[r2SCAN] Ho3O3Sb (C2/m, monoclinic): electron mass (along [101]) = 1.7 m_e, electron mass (along b) = 2.8 m_e, electron mass (at 6° from [10−1]) = 12 m_e
[r2SCAN] Al3Hf2Rh (P6_3/mmc, hexagonal): bulk modulus = 150 GPa
[r2SCAN] henmilite B2Ca2CuH12O12 (P-1, triclinic): elastic constant (C44) = 29.9 GPa, elastic constant (C55) = 27.5 GPa, elastic constant (C66) = 25.0 GPa, elastic constant (C14) = -10.0 GPa, elastic constant (C15) = -1.7 GPa, elastic constant (C16) = -1.7 GPa
[r²SCAN+D3(BJ)] Hf2S5TaTe (Cm, monoclinic), two-dimensional crystal, 2 layers: mean distance to the nearest neighbour = 2.534 Å, height between the outermost atoms = 9.631 Å, mean spacing of the layers = 6.198 Å
[r²SCAN + spin-orbit coupling] MnFeNiSi (F-43m): orbital moments (spins along a, Mn) = 0.010 μB, orbital moments (spins along a, Fe) = 0.003 μB, orbital moments (spins along a, Ni) = 0.024 μB
[r²SCAN+rVV10] Bi3Pt (P2_1/m, monoclinic): resistivity times mean free path along worst axis = 35.5 ×10⁻¹⁶ Ω m²
[r²SCAN+rVV10] AgAl5Te8 (C2, monoclinic): electron density of states mass = 0.27 m_e, effective density of conduction states at 300 K = 3.5e+18 per cm³, distance to the next conduction band = 0.35 eV, hole mass = 0.81 m_e, hole density of states mass = 1.3 m_e, effective density of valence states at 300 K = 3.9e+19 per cm³
[r²SCAN+rVV10] Al2CoO18Sr6Ta3(0 0 1) surface (Immm, orthorhombic), no spin: surface energy = 1.65 J/m²
[r2SCAN] CuRh2Sc (P4/mmm, tetragonal): bulk modulus = 175 GPa
[r²SCAN+D3(BJ)] germanium diselenide (R-3m, rhombohedral) (remark: doubtful: it relaxed to a cell whose proportions differ from the given one's by over 8%): lowest optical phonon at the zone centre (negative if imaginary) = 99.10 cm⁻¹
[r²SCAN and r²SCAN+rVV10] AlBiSe3 (Ama2, orthorhombic): refractive indices for light polarised (along a) = 2.944, refractive indices for light polarised (along b) = 2.447, refractive indices for light polarised (along c) = 2.831
[r²SCAN+rVV10] AsLa4OP2 (Cmcm, orthorhombic): unscreened plasma energy of free electrons = 2.11 eV, least unscreened plasma energy over polarisations = 0.91 eV, lowest plasmon = 12.52 eV, sunlight absorbed by an opaque piece = 69 %, daylight through a 10 nm film = 48 %, width of hyperbolic range = 0.03 eV
[r²SCAN+rVV10] CdGeAs2(110) on AlInAs2(112) [zincblende (110)], coincidence cell 3: work of separation = 1.44 J/m², shortest distance across = 2.44 Å, interface dipole = 0.01 eV
[r²SCAN+U] Rb2PbCoF6 (C2/m): field gradient Vzz (Co) = 9.40 ×10²¹ V/m², field gradient's asymmetry (Co) = 0.01, quadrupole coupling size (Co) = 95.5 MHz, highest NQR line (Co) = 20.5 MHz
[r2SCAN] GaInN2 (I-42d, tetragonal): energy above hull = 33 meV/atom, cohesive energy = 4.05 eV/atom, density = 6.62 g/cm³
[PBEsol+DMFT] B2Co3La (P6/mmm, hexagonal): largest lasting moment of a d shell in the paramagnet = 0.154 μB, largest instantaneous moment of a d shell = 1.427 μB, mass enhancement of the quasiparticles = 1.343
[r²SCAN+U] CoO4Pu (Cmmm, orthorhombic): states at Fermi level with spin-orbit coupling = 0.15 per eV per atom
[r2SCAN] Ho2Li3NdSe6 (C2/m, monoclinic): volume = 23.6 Å³ per atom
[r2SCAN] Ga2Mg3Se6 (R3, rhombohedral): net magnetic moment = 0.00 μB per atom
[SevenNet-0 (machine-learned potential)] BiNaO6Zr2 (R3, rhombohedral): lowest optical phonon at the zone centre (negative if imaginary) = 108.7 cm⁻¹
[r²SCAN+U] MgNi4O8 (R-3m, rhombohedral): formation energy = -1.19 eV per atom
[HSE06] BrIOPa (R3m, rhombohedral): computed band gap = 1.75 eV
[r²SCAN+rVV10 shifted to the HSE06 gap] CsNdTe2 (R-3m, rhombohedral): refractive index at 589 nm (across c) = 2.87, refractive index at 589 nm (along c) = 2.62
[r2SCAN] NbPdPt (Cmcm, orthorhombic): electrons per atom (filled shells, Nb 4d) = 4.2, band centre from the Fermi level (filled shells, Nb 4d) = -2.79 eV, electrons per atom (filled shells, Pd 4d) = 9.2, band centre from the Fermi level (filled shells, Pd 4d) = -3.35 eV, electrons per atom (filled shells, Pt 5d) = 8.8, band centre from the Fermi level (filled shells, Pt 5d) = -3.97 eV
[r2SCAN] CaCs2F5Rb (Immm, orthorhombic): electron density of states mass = 0.53 m_e, effective density of conduction states at 300 K = 9.5e+18 per cm³, distance to the next conduction band = 0.68 eV, hole mass = 7.6 m_e, hole density of states mass = 9.6 m_e, effective density of valence states at 300 K = 7.5e+20 per cm³
[r²SCAN+rVV10] Pt3Si(10-1) on La2Si2O7(011) (remark: this method failed a lab check: work of separation): work of separation = 1.41 J/m²
[HSE06] C24H26Cr (P-1, triclinic): computed band gap = 2.04 eV
[r2SCAN] Nb2Si6Ta (C222, orthorhombic): mean Bader basin volume (Ta) = 14.0 Å³, mean Bader basin volume (Nb) = 13.6 Å³, mean Bader basin volume (Si) = 14.9 Å³
[HSE06] Au3S3Sb (R3c, rhombohedral), missing antimony atom: transition level above valence band (+1/0) = 0.64 eV, transition level below conduction band (+1/0) = 1.37 eV, transition level above valence band (0/-1) = 0.86 eV, transition level below conduction band (0/-1) = 1.15 eV, transition level above valence band (-1/-3) = 1.54 eV, transition level below conduction band (-1/-3) = 0.46 eV
[HSE06] BaErAgS3 (C2/m) (remark: 4f levels left out): computed band gap = 1.86 eV
[r²SCAN+rVV10] I6SnV2 (P-31m, trigonal): density = 5.12 g/cm³, energy above competing phases = 25 meV/atom, cohesive energy = 3.17 eV/atom
[r²SCAN+rVV10] Cu-MOF-74 (C8H2Cu2O6): elastic constant (C15) = 0.3 GPa